Calculated properties

Q: What does DD-RSH-CAM give for GeH3BCl5PPb (P2_1/m, monoclinic) (1 GPa)?
A: The calculated band gap is 3.3 eV.